Computed values

r²SCAN gives LaSc2 (P-3m1, no. 164) an interband imaginary permittivity ε″ at 0.5 eV of 93, an interband imaginary permittivity ε″ at 0.75 eV of 62, an interband imaginary permittivity ε″ at 1 eV of 45, an interband imaginary permittivity ε″ at 1.25 eV of 38, an interband imaginary permittivity ε″ at 1.5 eV of 35 and an interband imaginary permittivity ε″ at 2 eV of 21. r²SCAN predicts that AgZn4 (Immm, no. 71) has an interband imaginary permittivity ε″ at 3 eV of 9.8 and an interband imaginary permittivity ε″ at 5 eV of 2.1. r²SCAN predicts that Al2HfTa (P4/mmm, no. 123) has an interband imaginary permittivity ε″ at 3 eV of 14 and an interband imaginary permittivity ε″ at 5 eV of 9.1. r²SCAN predicts that ZrAuSn2 (P4/nmm) has an interband imaginary permittivity ε″ at 0.5 eV of 53, an interband imaginary permittivity ε″ at 0.75 eV of 47, an interband imaginary permittivity ε″ at 1 eV of 41, an interband imaginary permittivity ε″ at 1.25 eV of 30, an interband imaginary permittivity ε″ at 1.5 eV of 30 and an interband imaginary permittivity ε″ at 2 eV of 32. r²SCAN gives Al5Pt3Sr2 (Ibam, no. 72) an interband imaginary permittivity ε″ at 0.5 eV of 80, an interband imaginary permittivity ε″ at 0.75 eV of 53, an interband imaginary permittivity ε″ at 1 eV of 35, an interband imaginary permittivity ε″ at 1.25 eV of 31, an interband imaginary permittivity ε″ at 1.5 eV of 23 and an interband imaginary permittivity ε″ at 2 eV of 14. r²SCAN predicts that AlMo6Sn (Pm-3, no. 200) has an interband imaginary permittivity ε″ at 0.5 eV of 69, an interband imaginary permittivity ε″ at 0.75 eV of 57, an interband imaginary permittivity ε″ at 1 eV of 41, an interband imaginary permittivity ε″ at 1.25 eV of 39, an interband imaginary permittivity ε″ at 1.5 eV of 34 and an interband imaginary permittivity ε″ at 2 eV of 32. r²SCAN gives Mg4Zr3 (I4/mmm, no. 139) an interband imaginary permittivity ε″ at 3 eV of 19 and an interband imaginary permittivity ε″ at 5 eV of 3.6. r²SCAN predicts that AuCa2Ge2Si (Fmmm, no. 69) has an interband imaginary permittivity ε″ at 3 eV of 13 and an interband imaginary permittivity ε″ at 5 eV of 6.6.